Calculated properties

A (101) slab of Zn2SiS4 (I-42m) was studied in RPBE, where its RPBE adsorption energy of H equals 1.55 eV.

Silicon dissolved at low concentration in WC-type NbN was studied in r²SCAN (remark: it replaces Nb), where its heat of solution ΔH_sol at the solubility limit equals 4.24 eV.

Within GGA-PBEsol, MgYAlPb2 (P3m1) is found to have a minimum optical phonon frequency ω_min at the Γ point (imaginary modes negative) of 58.20 cm^-1.

Within r²SCAN+U+rVV10, Ba2CoCl6 (P2_1/c) is found to have a hole effective mass along [010] of 1.5 m0, an effective mass of holes in a direction inclined at 25° to [101] of 17 m0 and an effective mass of holes in a direction inclined at 10° to [10−1] of 32 m0.

Within r²SCAN with HSE06 band edges, LaY3O6 (C2) (remark: only lower bounds) is found to have a p-type Fermi-level pinning energy relative to the valence band maximum of 0.64 eV and an n-type pinning energy below the conduction band minimum of 0.04 eV.

Within r²SCAN+U, Cu3ZnFe4O12 (Im-3) is found to have a magnetization M of 0.5 Bohr magnetons per atom.

La2CoIr4P3 (P-4m2) was studied in r²SCAN, where its Js equals 0.17 T and its Fermi-level spin polarization equals -22 %.

Within r²SCAN, melt-quenched amorphous HfO2-Ta2O5-Al2O3-Sc2O3 (molar ratio 61.1:20.1:15.3:3.5) (remark: a learned potential made the glass) is found to have a static dielectric constant of 17.353.

SnHg4Se2Te3 (R3m) was studied in PET-OMAD-S (machine-learned potential), where its minimum optical phonon frequency ω_min at the Γ point (imaginary modes negative) equals -42.50 cm^-1.

V2InC (P63/mmc) was studied in r²SCAN, where its volume equals 13 Å³ per atom.

SrSi7P10 (P1) was studied in r²SCAN, where its electron effective mass at 25° from the b axis equals 0.21 m0, its me* (32° from c*) equals 0.45 m0 and its electron effective mass m* along a direction tilted 10° from the reciprocal axis a* equals 1.3 m0.

Within r²SCAN+DMFT at 600 K with a fixed double counting, Nb16CrAl7C8 (P-6m2) (double counting: fixed, bands: r2scan, kelvin: 600) is found to have a magnetic-ion contribution to the states at the poorer edge of the DMFT gap (0 if there is no gap or a wide band sets it) of 0.00 %.

Within r²SCAN with HSE06's shift, melt-quenched amorphous Te68Sb25Ge7 (remark: a learned potential made the glass; this method failed a lab check: Tauc gap, between like materials) is found to have a theoretical Eg (Tauc) of 0.566 eV.

P-3m1 Mg3Sb2(10-11) on I4/mmm Ba2HfS4(110) was studied in r²SCAN+rVV10, where its separation work equals 0.83 J/m², its d_min (film–substrate) equals 2.39 Å and its interface dipole equals -0.55 eV.

The (01-11) surface of Ce2N2Se (P-3m1) (ending in N over Ce) was studied in r²SCAN, where its Δz of surface N (positive away from the slab center) equals -0.25 Å.

MgAg2SnTe4 (I-4) (+2.4% uniaxial strain along [100], other dimensions held) was studied in PBE0, where its theoretical energy gap equals 1.7 eV.